Simulation summary

Within r2SCAN+rVV10, ZnBeTe2 (Pmc21) is found to have a unit cell volume (Z = 2) of 201.3 Å³.
Within r2SCAN+rVV10, Ba4CuO5 (Cmcm) is found to have a unit cell volume of 764.0 Å³ and a number of atoms in the cell of 40.
ZnNb2Se6 (P42/mnm) was studied in SevenNet-0 (machine-learned potential), where its unit cell volume (Z = 2) equals 438.6 Å³.
Nb4Mo3Ir2 (P-3m1) was studied in PET-OMat-S (machine-learned potential), where its unit cell volume (Z = 1) equals 149.2 Å³.
ThTeO4 (Pbcn) was studied in r2SCAN+D4, where its unit cell volume equals 664.8 Å³ and its number of formula units Z equals 8.
Within PBE+D3(BJ), ZrReS2Te2 (P-6m2) is found to have a unit cell volume of 130.7 Å³ and a number of atoms in the cell of 6.
Ta5Au (P2/m) was studied in r²SCAN, where its unit cell volume equals 106.6 Å³, its number of atoms in the cell equals 6 and its volume per atom equals 17.77 Å³.
Within r²SCAN, SrAl2GeO6 (P-1) is found to have a unit cell volume (Z = 2) of 230.8 Å³.
argyrodite-type Ag8TiS6 was studied in r²SCAN, where its unit cell volume equals 1210 Å³, its number of formula units Z equals 4 and its volume per atom equals 20.16 Å³.
MgNiGe (Pnma) was studied in r²SCAN, where its unit cell volume equals 179.4 Å³ and its number of formula units Z equals 4.
Within r2SCAN+D3(BJ)+SOC, TaNb2Te6H3 (Cm) is found to have a unit cell volume of 489.5 Å³ and a number of formula units Z of 2.
CoPdSi4 (R-3m) was studied in GGA-PBEsol, where its unit cell volume (hexagonal axes) equals 504.4 Å³ and its number of formula units Z equals 6.
Ra3Sc2S6 (I4/mmm) was studied in r2SCAN+rVV10, where its unit cell volume equals 631.4 Å³, its number of atoms in the cell equals 22 and its volume per atom equals 28.70 Å³.
Within GGA-PBE, Sn (P63/mmc) is found to have a unit cell volume (8 atoms) of 291.5 Å³.
ordered Zr0.5Ti0.5O2 (I-4m2) was studied in CHGNet 0.3.0 (machine-learned potential), where its unit cell volume equals 159.4 Å³ and its number of atoms in the cell equals 12.
CaBe2As2 (P-3m1) was studied in DFT-LDA, where its unit cell volume (Z = 1) equals 83.91 Å³ and its volume per atom equals 16.78 Å³.
Within GGA-PBEsol, Ba3La3AsP2Se3 (Cm) is found to have a unit cell volume (Z = 2) of 745.3 Å³.
ordered Na0.5Li0.5F (R3m) was studied in r2SCAN+rVV10, where its unit cell volume (hexagonal axes, 12 atoms) equals 136.6 Å³.
Within optB86b-vdW, tetragonal lead titanate (P4mm) is found to have a unit cell volume (Z = 1) of 63.85 Å³.
NbMoGe2Si2 (F222) was studied in GGA-PBE, where its unit cell volume equals 363.7 Å³ and its number of atoms in the cell equals 24.
Ba2AgAuIn (Pmmn) was studied in GGA-PBEsol, where its unit cell volume equals 297.6 Å³, its number of atoms in the cell equals 10 and its volume per atom equals 29.76 Å³.
Within GGA-PBEsol, Ca2AlGaN2 (P4mm) is found to have a unit cell volume of 93.47 Å³, a number of formula units Z of 1 and a volume per atom of 15.58 Å³.
rubidium astatide (Fm-3m) was studied in r2SCAN+rVV10, where its unit cell volume (Z = 4) equals 416.7 Å³.
Within r²SCAN, In3O4 (Fd-3m) is found to have a unit cell volume (56 atoms) of 795.2 Å³.